Simulation summary

| formula | space group | case | functional | result |
|---|---|---|---|---|
| cubic VPd3 | Pm-3m | -0.5% biaxial strain in the (001) plane | WC | density of states N(E) averaged over approximately E_F ± 0.2 eV 1.195 states/eV per atom; spin polarization P close to the Fermi level 88.32 %; max. atomic spin moment m_s 1.341 μB |
| monoclinic Hf6C5O | C2/m | - | r²SCAN | calculated SOC-corrected band gap 0.00 eV |